Formula; Space group; Method; Result
C2H3AgClN; P21/m; HSE06+BSE; "Eb (lowest direct exciton) 1.139 eV; lowest bright exciton energy 3.248 eV; onset of the high-absorption region (α ≥ 10/μm) 3.164 eV; reflectance at 589 nm 11.11 %; real refractive index (589 nm) 2.000"
KCa2BiO5; Immm, No. 71; HSE06+BSE; Eb (lowest direct exciton) 0.897 eV